Stillinger-Weber (force field) gives HgZnSeTe in P3m1, no. 156 a conventional cell volume of 110.8 Å³ and a number of formula units Z of 1.